Computed values

FeGaRuTa (F-43m, cubic), at T = 600 K by r2SCAN meta-GGA => cubic force at classical thermal amplitudes (% of harmonic) 14, percent 4-phonon contribution to τ⁻¹ of heat-carrying phonons 10, off-diagonal contribution to lattice thermal conductivity in percent 1
Fe2O5Sr2 (Ima2, orthorhombic), at T = 300 K by r2SCAN+U => cubic force at classical thermal amplitudes (% of harmonic) 17, percent 4-phonon contribution to τ⁻¹ of heat-carrying phonons 17, off-diagonal contribution to lattice thermal conductivity in percent 27
MnO3V (P-1, triclinic), at T = 600 K by r2SCAN+U => cubic force at classical thermal amplitudes (% of harmonic) 23, percent 4-phonon contribution to τ⁻¹ of heat-carrying phonons 12, off-diagonal contribution to lattice thermal conductivity in percent 17
S2Sc3Te2 (C2/m, monoclinic), at T = 600 K by r2SCAN meta-GGA => cubic force at classical thermal amplitudes (% of harmonic) 26, percent 4-phonon contribution to τ⁻¹ of heat-carrying phonons 9, off-diagonal contribution to lattice thermal conductivity in percent 5
HO5STm (P21/c, monoclinic), at T = 300 K by r2SCAN meta-GGA => cubic force at classical thermal amplitudes (% of harmonic) 13, percent 4-phonon contribution to τ⁻¹ of heat-carrying phonons 13, off-diagonal contribution to lattice thermal conductivity in percent 22
B2Ba2Mg2O10Te (Cmce, orthorhombic), at T = 300 K by r2SCAN meta-GGA => cubic force at classical thermal amplitudes (% of harmonic) 14, percent 4-phonon contribution to τ⁻¹ of heat-carrying phonons 20, off-diagonal contribution to lattice thermal conductivity in percent 13
AsEuFZn (P4/nmm, tetragonal), at T = 300 K by r2SCAN meta-GGA => cubic force at classical thermal amplitudes (% of harmonic) 22, percent 4-phonon contribution to τ⁻¹ of heat-carrying phonons 9, off-diagonal contribution to lattice thermal conductivity in percent 3
Ba6N6ORe2 (R-3, rhombohedral), at T = 300 K by r2SCAN meta-GGA => cubic force at classical thermal amplitudes (% of harmonic) 24, percent 4-phonon contribution to τ⁻¹ of heat-carrying phonons 9, off-diagonal contribution to lattice thermal conductivity in percent 11
Bi2PdRuZr2 (I-42d, tetragonal), at T = 300 K by r2SCAN meta-GGA => cubic force at classical thermal amplitudes (% of harmonic) 14, percent 4-phonon contribution to τ⁻¹ of heat-carrying phonons 3, off-diagonal contribution to lattice thermal conductivity in percent 2
Bi2BrHoO4 (P4/mmm, tetragonal), at T = 300 K by r2SCAN meta-GGA => cubic force at classical thermal amplitudes (% of harmonic) 15, percent 4-phonon contribution to τ⁻¹ of heat-carrying phonons 10, off-diagonal contribution to lattice thermal conductivity in percent 3
AgF4Na (I4/mcm, tetragonal), at T = 300 K by r2SCAN meta-GGA => cubic force at classical thermal amplitudes (% of harmonic) 20, percent 4-phonon contribution to τ⁻¹ of heat-carrying phonons 17, off-diagonal contribution to lattice thermal conductivity in percent 17
RbKCa2Sb2 (P4mm), at 300 K by r2SCAN+rVV10 => cubic force at classical thermal amplitudes (% of harmonic) 21, percent 4-phonon contribution to τ⁻¹ of heat-carrying phonons 16, off-diagonal contribution to lattice thermal conductivity in percent 6
Pd(SO4)2 (C2/m), at 600 K by r2SCAN+rVV10 => cubic force at classical thermal amplitudes (% of harmonic) 19
Se4SiSr2 (Ama2, orthorhombic), at T = 300 K by r2SCAN+rVV10 => cubic force at classical thermal amplitudes (% of harmonic) 18, percent 4-phonon contribution to τ⁻¹ of heat-carrying phonons 16, off-diagonal contribution to lattice thermal conductivity in percent 26
CsLuSe2 (R-3m, rhombohedral), at T = 300 K by r2SCAN+rVV10 => cubic force at classical thermal amplitudes (% of harmonic) 21, percent 4-phonon contribution to τ⁻¹ of heat-carrying phonons 12, off-diagonal contribution to lattice thermal conductivity in percent 2
FeMg2O4 (Cmmm, orthorhombic), at T = 600 K by r2SCAN+U => cubic force at classical thermal amplitudes (% of harmonic) 19, percent 4-phonon contribution to τ⁻¹ of heat-carrying phonons 9, off-diagonal contribution to lattice thermal conductivity in percent 5